Simulation summary

rVV10 gives P2Sb2S3 in R-3m, rhombohedral a ΔEf of 0.1 eV atom⁻¹.